Cu3ScTe3 (R-3, #148) / r²SCAN / formation energy per atom -0.52 eV per atom
LiCl (P63mc) / r²SCAN / chlorine 3p occupation number per atom 5.8 / occupied Cl 3p band center relative to the valence band maximum -0.92 eV
C2H9GeNO (Pnma) / HSE / calculated VBM–CBM gap 4.93 eV
CrF6Zr (I4/mmm, #139) / r2SCAN+U and HSE06 (remark: has imaginary modes) / highest LO frequency of the IR-active modes 660 1/cm
GeMn2NdSi (I4mm, #107) / r²SCAN / bulk modulus B 86 GPa
1T-Se2W (P-3m1, #164) / LDA+SOC / calculated VBM–CBM gap 0.00 eV [measured: Se2W (P63/mmc): band gap 1.2 eV (indirect)]
Si2N2O (Cmc21), B on Si's site next to N on O's site / HSE (remark: shallow levels aren't counted) / highest stable q 2 e / most negative thermodynamically stable charge state -2 e
Co2ZnGe (P4/mmm) / PBEsol+DMFT / largest long-lived d-shell local moment in the paramagnetic state 0.194 μ_B / maximum equal-time d-shell moment 1.346 μ_B / quasiparticle mass enhancement factor m*/m_b 1.473
C16H14N4O (P21, #4) / r2SCAN+rVV10 / energy above the convex hull 327 meV/atom / cohesion energy 5.02 eV per atom / D_calc 1.39 g/cc
CaO3Si (Imma, #74) / r²SCAN / electron Fröhlich coupling constant 1.80 / electron polaron binding energy 176 meV / polaron effective mass m*_p (electron) 0.61 mₑ / Fröhlich α (holes) 3.33 / polaron binding energy E_p (holes) 333 meV
MoSSe (Cm, #8) / GFN1-xTB (tight binding) (remark: doubtful: it relaxed to a cell whose proportions differ from the given one's by over 8%) / wavenumber of the lowest-lying optical phonon at the Brillouin zone centre (negative if imaginary) 94.91 1/cm
C2InMgTi4 (P-6m2, #187) / r²SCAN / Im ε_inter at ħω = 3 eV 14 / Im ε_inter at ħω = 5 eV 10
BaMn3O4 (Pmmm, #47) / r2SCAN+U / site magnetic moment (max.) 4.20 μ_B / magnetisation μ_0M 0.00 T / FM stabilisation energy against the most favourable competing order -77 meV per magnetic atom
In3LaO9Y2 (P63cm, #185) / HSE / formation energy per atom -2.65 eV per atom
Ge3SiZr4 (Pm, #6) / r²SCAN / optical reflectivity R at 450 nm 44 % / optical reflectivity R at 550 nm 46 % / optical reflectivity R at 633 nm 51 % / optical reflectivity R at 650 nm 52 %
CsSe3Sn (P-1, #2), As-on-Se substitution, Wyckoff position 2i (0.19, 0.62, 0.61) / r2SCAN+rVV10 with HSE06 band edges / charge-state transition level (+1/0) referenced to the VBM 0.89 eV / charge-state transition level (+1/0) under the CBM 1.00 eV / charge-state transition level (0/-1) referenced to the VBM 1.37 eV / charge-state transition level (0/-1) under the CBM 0.52 eV
Se8TaW3 (Imm2, #44) / r2SCAN+rVV10 / near-Fermi-level density of states (DOS, window half-width ≈ 0.4 eV) 0.254 states/eV per atom
Ir7NiTa4 (C2/m, #12) / r²SCAN / lattice constant a 7.871 Å / cell length b 7.608 Å / lattice constant c 6.316 Å / D_calc 19.66 g/cc / ⟨d_NN⟩ 2.690 Å / β (conventional cell) 108.1 °
Pb5Se6Sn (C2/m, #12) / r2SCAN+rVV10 / average Bader volume per Pb atom 25.6 Å3 / average Bader volume per Sn atom 24.0 Å3 / average Bader volume per Se atom 31.9 Å3
Pt5Sn (P-1, #2) / r²SCAN / volume 16.0 Å³ per atom
P2Se6Zn2 (R-3, #148) / r2SCAN+rVV10 / mean force-constant self-term for Zn 46 N/m / mean force-constant self-term for P 295 N/m / mean force-constant self-term for Se 123 N/m
Ho2O2S (P-3m1, #164), at 600 kelvin / r²SCAN / frequency at which the normalised accumulated lattice thermal conductivity reaches 50% 70 1/cm / frequency at which the normalised accumulated lattice thermal conductivity reaches 90% 153 1/cm
Cd2CuNiZn2 (C2/m, #12) / the RPA on the bulk modulus (on r2SCAN's orbitals) / bulk modulus K calculated within the RPA 109 GPa
Al2InNP2 (I-4m2, #119), -1.5% [001] uniaxial strain / WC / calculated lowest direct band-gap energy E_dir 0.442 eV
BCoMn (Pnma, #62) / r²SCAN / total magnetic moment per atom 1.51 μB per atom
IMo3Se3 (R-3, #148) / r²SCAN / volume 23.3 Å³ per atom
NaSbTe2 (R-3m, #166) / r2SCAN+rVV10 / volume 31.1 Å³ per atom
La2SiO4(CO3) (P-1) / r²SCAN / rate of change of the band gap with pressure 42.4 meV/GPa / calculated change in band gap per unit volumetric strain -4.68 eV / calculated volume deformation potential of the minimum direct band gap -5.20 eV / bulk modulus −V(∂P/∂V) 110 GPa
Ag2SnSeS2 (Cmc21) / HSE06 + spin-orbit coupling / a-axis electrical conductivity per relaxation time σ/τ of the undoped material at 600 K 0.00018 ×10¹⁸ per Ω m s / a-axis electrical conductivity per relaxation time σ/τ of the undoped material at 900 K 0.0098 ×10¹⁸ per Ω m s / intrinsic b-axis conductivity per unit relaxation time (σ_b/τ) at T = 600 K 0.00022 ×10¹⁸ per Ω m s / intrinsic b-axis conductivity per unit relaxation time (σ_b/τ) at T = 900 K 0.012 ×10¹⁸ per Ω m s / conductivity-to-relaxation-time ratio (undoped, c direction, 600 K) 0.00031 ×10¹⁸ per Ω m s / conductivity-to-relaxation-time ratio (undoped, c direction, 900 K) 0.017 ×10¹⁸ per Ω m s
Li2Pt2Th (I4/mmm, #139) / r²SCAN / formation energy per atom -0.86 eV per atom
C3GeHf3Sn (Amm2, #38) / PET-OMat-S (machine-learned potential) (remark: doubtful: the cell is unstable against strain in DFT) / bulk modulus B 96 GPa
AlCaFe2 (Pmma, #51) / r²SCAN / orbital-resolved DOS at E_F for Ca 3d (eV⁻¹ per Ca atom) 0.29 / orbital-resolved DOS at E_F for Fe 3d (eV⁻¹ per Fe atom) 0.66 / orbital-resolved DOS at E_F for Al 3p (eV⁻¹ per Al atom) 0.40